Formula, Symmetry, Functional, Remark, Magnetic moment per formula unit [μB]
MgZr8Pb3C6, No. 193, r²SCAN, -, 0.00
Sb2FeAlO6, No. 12, HSE, doubtful; another spin order may be lower, 1.88
TiRu2NbO8, Cmmm, r²SCAN, another spin order may be lower, 2.99
CsCl-type HfCo, -, rev-vdW-DF2, -, 0.00
Ca2Co10Bi3, No. 160, GGA-PBE, another spin order may be lower, 16.43
Pd2BrCl3, No. 2, r2SCAN+rVV10, -, 0.00
TcIrAl2, No. 225, r²SCAN, -, 0.00
SrGe2, P-3m1, r²SCAN, -, 0.00
B2 RhFe, Pm-3m, DFT-LDA, -, 4.00
Sc2B2C, R-3m, r²SCAN, -, 0.00
half-Heusler ScPtSb, -, r²SCAN, -, 0.00
Co3Sn2Ge, No. 191, r²SCAN, -, 0.00
Pu3Pb, No. 221, r²SCAN, -, 18.15
Cs6Al4O9, No. 166, r²SCAN, -, 0.00
corundum-type V2O3, R-3c, PBE0, in its own antiferromagnetic order, 0.00
WNiB2, Pnma, r²SCAN, -, 0.00